With r2SCAN+rVV10, we obtain for Rb4Zr6CCl18 (space group C2/m) an elastic constant (C11) of 29.0 GPa, an elastic constant (C12) of 20.2 GPa, an elastic constant (C13) of 8.2 GPa, an elastic constant (C22) of 20.4 GPa, an elastic constant (C23) of 6.0 GPa and an elastic constant (C33) of 33.0 GPa.
With r2SCAN meta-GGA, we obtain for Zn2Ir2Co2TaHf (space group No. 115) a sizes of spin moments (with spin-orbit coupling, Co) of 1.35 μB.